DFT results

Q: What does r2SCAN give for Ca$_{2}$GaIO$_{6}$ (R3)?
A: The directional harmonic mean hole mass ⟨1/m$_{h}$*⟩⁻¹ is 3.314 m_0.